| formula | symmetry | theory | refractive index n at 10° from [100] (λ = 589 nm) | n(589 nm) at 10° from c | refractive index n for 589 nm light polarised nearly perpendicular to (010) |
|---|---|---|---|---|---|
| C13H10ClNO2 | P-1 | r2SCAN+rVV10 shifted to the HSE06 gap | 1.61 | 2.02 | 2.19 |